DFT results

Q: What does r2SCAN give for orthorhombic LiMg3Zn (Cmcm, #63)?
A: The bare intraband plasma frequency ħω_p is 5.91 eV, the lowest principal unscreened plasma frequency is 5.59 eV, the lowest plasmon energy is 11.12 eV, the −ε′/ε″ (633 nm) is 0.76, the α_s (opaque sample) is 25 % and the luminous transmittance T_lum for a 10 nm thin film is 13 %.

Task: estimate the r2SCAN result for monoclinic LaYPd (P21/c, #14).
Answer: bare intraband plasma frequency ħω_p 1.94 eV, lowest principal unscreened plasma frequency 1.65 eV, lowest plasmon energy 10.80 eV, −ε′/ε″ (633 nm) 0.51, α_s (opaque sample) 39 % and luminous transmittance T_lum for a 10 nm thin film 33 %

Q: What does r2SCAN give for TiV2 (I4/mmm)?
A: The bare intraband plasma frequency ħω_p is 3.81 eV, the lowest plasmon energy is 9.33 eV, the α_s (opaque sample) is 43 %, the luminous transmittance T_lum for a 10 nm thin film is 22 % and the ⟨ε_2^inter⟩ (800–2500 nm) is 37.

Q: What does r2SCAN give for rhombohedral La6RhIrPt2 (R3, #146)?
A: The bare intraband plasma frequency ħω_p is 2.13 eV, the lowest plasmon energy is 10.85 eV, the −ε′/ε″ (633 nm) is 0.02, the α_s (opaque sample) is 47 %, the luminous transmittance T_lum for a 10 nm thin film is 35 % and the width of the hyperbolic frequency range is 0.00 eV.

Q: What does r2SCAN give for rhombohedral MgFe3Rh4 (R-3m, #166)?
A: The bare intraband plasma frequency ħω_p is 4.34 eV, the α_s (opaque sample) is 41 %, the luminous transmittance T_lum for a 10 nm thin film is 13 %, the width of the hyperbolic frequency range is 0.00 eV and the ⟨ε_2^inter⟩ (800–2500 nm) is 23.

Task: estimate the r2SCAN result for tetragonal Pd8Si (I4/mmm, #139).
Answer: bare intraband plasma frequency ħω_p 5.60 eV, lowest principal unscreened plasma frequency 5.35 eV, −ε′/ε″ (633 nm) 0.66, α_s (opaque sample) 28 %, luminous transmittance T_lum for a 10 nm thin film 24 % and width of the hyperbolic frequency range 0.00 eV

Task: estimate the r2SCAN result for rhombohedral SrPtSi2 (R-3m, #166).
Answer: bare intraband plasma frequency ħω_p 4.60 eV, lowest principal unscreened plasma frequency 3.29 eV, lowest plasmon energy 15.39 eV, −ε′/ε″ (633 nm) 0.04, α_s (opaque sample) 52 % and luminous transmittance T_lum for a 10 nm thin film 44 %

Q: What does r2SCAN give for orthorhombic LaIrSn3 (Pmn21, #31)?
A: The bare intraband plasma frequency ħω_p is 2.18 eV, the lowest principal unscreened plasma frequency is 1.81 eV, the lowest plasmon energy is 12.83 eV, the α_s (opaque sample) is 48 %, the luminous transmittance T_lum for a 10 nm thin film is 23 % and the width of the hyperbolic frequency range is 0.00 eV.

Task: estimate the r2SCAN result for tetragonal TiCuSiP (P4/nmm, #129).
Answer: bare intraband plasma frequency ħω_p 3.00 eV, lowest principal unscreened plasma frequency 2.17 eV, lowest plasmon energy 19.29 eV, α_s (opaque sample) 47 %, luminous transmittance T_lum for a 10 nm thin film 23 % and width of the hyperbolic frequency range 0.00 eV

Task: estimate the r2SCAN result for tetragonal Y3RuPt2 (P4/mmm, #123).
Answer: bare intraband plasma frequency ħω_p 5.15 eV, lowest principal unscreened plasma frequency 4.56 eV, lowest plasmon energy 11.54 eV, −ε′/ε″ (633 nm) 0.47, α_s (opaque sample) 38 % and luminous transmittance T_lum for a 10 nm thin film 36 %

Q: What does r2SCAN give for orthorhombic Au7GaGe2 (Cmmm, #65)?
A: The bare intraband plasma frequency ħω_p is 4.73 eV, the lowest principal unscreened plasma frequency is 4.25 eV, the lowest plasmon energy is 10.47 eV, the −ε′/ε″ (633 nm) is 0.33, the α_s (opaque sample) is 36 % and the luminous transmittance T_lum for a 10 nm thin film is 20 %.

Task: estimate the r2SCAN+rVV10 result for monoclinic Ba4IrAuI2 (P2/m, #10).
Answer: bare intraband plasma frequency ħω_p 2.66 eV, lowest principal unscreened plasma frequency 1.69 eV, lowest plasmon energy 8.95 eV, α_s (opaque sample) 73 %, luminous transmittance T_lum for a 10 nm thin film 66 % and width of the hyperbolic frequency range 0.27 eV